Simulation summary

We ran r²SCAN + spin-orbit coupling on Cd2SnSiAs4 (I-42m) (remark: The undoped crystal's own electrons and holes change the coefficient by 10 μV/K or more up to 10¹⁹ per cm³ at 300 K, up to 10²⁰ at 600 K and up to 10²⁰ at 900 K, and the second set's often at heavier doping and lower temperature too. Those values, of which some even have their sign reversed, hang on the gap, and on giving electrons and holes the same relaxation time. r2SCAN usually makes a gap too narrow) and found that its undoped Seebeck coefficient at room temperature in the density-of-states scattering model is -95 μV K⁻¹, its undoped Seebeck coefficient at 600 K in the density-of-states scattering model is -100 μV K⁻¹ and its undoped Seebeck coefficient at 900 K in the density-of-states scattering model is -88 μV K⁻¹.
We ran r2SCAN on Fe2ZnGa (P4/mmm) and found that its interband imaginary permittivity ε″ at 0.5 eV is 31, its interband imaginary permittivity ε″ at 0.75 eV is 22, its interband imaginary permittivity ε″ at 1 eV is 29, its interband imaginary permittivity ε″ at 1.25 eV is 27, its interband imaginary permittivity ε″ at 1.5 eV is 18 and its interband imaginary permittivity ε″ at 2 eV is 19.
When dicalcium uranate (P21/c) is calculated with r²SCAN shifted to the HSE06 gap + spin-orbit coupling, the refractive index n (λ → ∞) is 1.93, the high-frequency relative permittivity is 3.73, the index of refraction at 589 nm is 1.97, the long-wavelength birefringence is 0.102, the birefringence Δn at 589 nm is 0.104 and the V_d is 32.
When F5HgRb2 (C2/c) is calculated with r2SCAN, the c-axis hole mass m_h,c is 0.73 mₑ.
When Br2CdSe6 (C2/m) is calculated with r²SCAN+rVV10, the average electron effective mass is 0.64 mₑ.
When Rb2Co(H2P2O7)2·2H2O (P-1) is calculated with r²SCAN+U, the second-order elastic constant C11 is 68.9 GPa, the second-order elastic constant C12 is 7.9 GPa, the second-order elastic constant C13 is 7.3 GPa, the second-order elastic constant C22 is 48.1 GPa, the second-order elastic constant C23 is 13.2 GPa and the second-order elastic constant C33 is 53.6 GPa.
When InMnTe3Y (Cmcm) is calculated with r²SCAN+rVV10, the magnetic moment per atom is 0.0 Bohr magnetons per atom.
We ran r2SCAN on CoCu2Sc8 (C2/m) and found that its rigidity modulus is 37.3 GPa, its Young's modulus is 95.3 GPa, its Poisson ratio is 0.28, its D_calc is 4.12 g/cc, its hydrostatic bulk modulus is 71.3 GPa and its universal anisotropy index (5G_V/G_R + K_V/K_R − 6) is 0.39.
When Ga2SnTe (I-42d) is calculated with HSE06 + spin-orbit coupling, the thermopower S (undoped, T = 300 K) is -740 μV K⁻¹, the thermopower S (undoped, T = 600 K) is -369 μV K⁻¹ and the thermopower S (undoped, T = 900 K) is -278 μV K⁻¹.
We ran r²SCAN+rVV10 on Bi3PtSn (C2/m) and found that its mean net atomic charge of Pt from Bader analysis is -1.08 e, its mean net atomic charge of Sn from Bader analysis is 0.46 e and its mean net atomic charge of Bi from Bader analysis is 0.21 e.
We ran a learned potential, on a structure that the potential relaxed and DFT didn't on S4SbScSr (Pnma) and found that its equilibrium volume V_0 from ML force field relaxation only (no DFT relaxation) is 22.58 Å3/atom, its MLIP formation energy (MLIP-relaxed structure, no DFT relaxation) is -1.598 eV/atom and its machine-learned force field energy above the hull of competing phases (MLFF-optimised geometry, not optimised by DFT) is 47 meV atom⁻¹.
We ran MS-B86bl on Br6CrCs2 (Fm-3m) and found that its magnetic moment per atom is 0.3 Bohr magnetons per atom.
We ran r²SCAN+U on the (011) face of CrVO4-type ferric vanadate (terminated by 3 O, with O beneath) and found that its atom-projected moment m of the Fe atoms closest to the surface is 3.79 μ_B.
When Li2MnO4Sn (I-4m2) is calculated with r²SCAN + spin-orbit coupling, the magnetocrystalline anisotropy coefficient is 0.12 MJ/m³ and the magnetocrystalline energy is 0.063 meV per magnetic atom.
We ran r²SCAN+rVV10 on Fm-3m Cu(110) covered by P63/mcm Ta5N6(10-10), fit 4 and found that its W_sep is 3.29 J/m², its minimum interfacial distance is 2.00 Å and its work function difference (Ta5N6 minus Cu) is -0.503 eV.
We ran r2SCAN on Au2KRbSSe (Amm2) (under biaxial strain of +0.5% in the (001) plane) and found that its min. optical phonon freq. at Γ (imag. as negative) is 26.41 1/cm, its average electronic part of the relative permittivity is 4.323 and its static refractive index n(0) averaged over directions is 2.079.
We ran HSE06 on AcK3Pm2Se6 (C2/m) (remark: 4f levels left out) and found that its calculated electronic band gap is 2.9 eV.
When a C interstitial in amorphous zirconium-aluminum-oxygen (18.2 at.% Zr, 18.2 at.% Al and 63.6 at.% O) is calculated with HSE06 (remark: this method missed its lab check; a learned potential made the glass; often inside a band), the spread (1σ) across sites of the vertical defect level above E_v for charge +2 to +3 is 0.14 eV.
We ran r2SCAN on B3Cd4O10Y (Cm) and found that its high-frequency relative permittivity is 3.57, its refractive index is 1.89, its Δn is 0.075, its sub-gap reflectivity R is 0.095, its electronic polarisability is 23.6 Å³ per formula unit and its frequency of the highest polar LO mode is 1351 1/cm.
We ran r2SCAN on the (100) face of AlMn2V (Fm-3m) (VAl-terminated, with 2 Mn beneath and, on the other side, terminated by 2 Mn, with VAl beneath) and found that its average surface energy of the two slab faces is 1.93 J/m² and its mean direction-averaged surface stress (tensile positive) is 1.8 N/m.
We ran r2SCAN on zinc silicate-II and found that its high-frequency relative permittivity is 3.22, its ionic permittivity is 5.71, its refractive index is 1.79, its Δn is 0.020, its sub-gap reflectivity R is 0.081 and its electronic polarisability is 8.04 Å³ per formula unit. In the lab, Zn2SiO4 (phase not stated) shows a size of the birefringence of 0.009 (at 589 nm, biaxial form). In the lab, Zn2SiO4 (willemite) shows a refractive index of 1.691 (natural mineral).
We ran r2SCAN on W13Mn3 (Amm2) and found that its magnetic moment per atom is 0.4 Bohr magnetons per atom.
We ran r²SCAN+U on Ruddlesden-Popper F7K3Ni2 and found that its rigidity modulus is 32.0 GPa, its Young's modulus is 82.2 GPa, its Poisson ratio is 0.29, its D_calc is 3.60 g/cc, its hydrostatic bulk modulus is 64.0 GPa and its universal anisotropy index (5G_V/G_R + K_V/K_R − 6) is 0.57.
When p-type carriers in AgO3Te (P21/m) is calculated with HSE06 + spin-orbit coupling, the absolute Seebeck coefficient S(T = 900 K) at doping level N = 1e+18 cm⁻³ is 781 μV K⁻¹, the absolute Seebeck coefficient S(T = 900 K) at doping level N = 1e+19 cm⁻³ is 583 μV K⁻¹, the absolute Seebeck coefficient S(T = 900 K) at doping level N = 1e+20 cm⁻³ is 385 μV K⁻¹ and the absolute Seebeck coefficient S(T = 900 K) at doping level N = 1e+21 cm⁻³ is 191 μV K⁻¹.
We ran r²SCAN+U on In2MnO6Sn (R3) and found that its calculated electronic band gap is 0.8 eV.
When Sc4Hf2Tc3Al3 (P4/mmm) is calculated with r2SCAN, the ΔE_f is -0.5 eV/atom.
When KRb3Pt2H4 (P-4m2) (-0.8% uniaxial strain along [100]) is calculated with r2SCAN, the V/N is 26 Å3/atom.
When cubic perovskite CsCaBr3 (Pm-3m) is calculated with r²SCAN+rVV10, the D_calc is 3.79 g/cc, the formation energy ΔE_cp relative to the most competing phases is -14 meV atom⁻¹ and the cohesive energy is 3.74 eV/atom. Experiment gives CsCaBr3 (Pm-3m) a density of 3.72 g/cm³ (Eu2+-doped).
When tetragonal zirconium trialuminide is calculated with r2SCAN, the average atomic basin volume of zirconium from Bader analysis is 16.5 Å³ and the average atomic basin volume of aluminum from Bader analysis is 17.5 Å³.
We ran mBEEF on Ag2Al2SSe2Te (P1) (2 GPa) and found that its calculated lowest direct bandgap is 2.084 eV.
When ordered InAs0.25Sb0.75 (Pmm2) is calculated with PET-OMat-S (machine-learned potential), the min. optical phonon freq. at Γ (imag. as negative) is 30.58 1/cm.
When Hf2Ni4Si4Ti (Immm) is calculated with r2SCAN, the hafnium 5d density of states at the Fermi energy per eV per hafnium atom is 0.21, the titanium 3d density of states at the Fermi energy per eV per titanium atom is 0.26, the nickel 3d density of states at the Fermi energy per eV per nickel atom is 0.26 and the silicon 3p density of states at the Fermi energy per eV per silicon atom is 0.11.